Ca₃V₂O₇ (I4/mmm); PBEsol+DMFT; γ_el: 13.96 mJ/(mol K²)
Hf2TiN (P63/mmc); PBEsol+DMFT; γ_el: 9.756 mJ/(mol K²)
VRuPtAu (Pmmm); PBEsol+DMFT; γ_el: 20.656 mJ/(mol K²)
Ti3AuN (P63/mmc); PBEsol+DMFT; γ_el: 16.435 mJ/(mol K²)